Simulation summary

NbVAl2 [I4/mmm] was studied in r²SCAN, where its resistivity times mean free path along worst axis equals 20.3 ×10⁻¹⁶ Ω m².